DFT results

Within LDA, Ba1 F7 Na1 Th1 (space group P2₁/m) is found to have a unit-cell volume of 281.8 Å³ and a number of atoms in the cell of 20.
SbTeI (space group C2/m) was studied in r2SCAN+D4, where its volume of the conventional unit cell equals 435.4 Å³ and its number of atoms in the cell equals 12.
SnSi4Ge11 (space group Pm) was studied in GFN1-xTB (tight binding), where its unit cell volume equals 385.2 Å³, its number of atoms in the cell equals 16 and its volume per atom equals 24.08 Å³.
Ba1 Ca6 (space group R3̄) was studied in PET-OMat-S (machine-learned potential), where its unit cell volume (hexagonal axes) equals 936.5 Å³ and its number of atoms in the cell equals 21.